- hexagonal MgV$_2$O$_3$ (space group P6$_3$/mmc): r²SCAN+U unit-cell volume (12 atoms) 117.5 Å³
- A15 Cr$_3$Pt: MS-B86bl unit cell volume 98.37 Å³, number of formula units Z 2, volume per atom 12.30 Å³